Calculated properties

SCAN predicts that orthorhombic Li₃Sc₃Ag₃Al₂Ga in Imm2, orthorhombic (remark: doubtful: it includes the strain energy of another functional's geometry) has an alloy formation enthalpy from the F4̄3m parent compounds LiScAgAl and LiScAgGa of -0.301 meV atom⁻¹.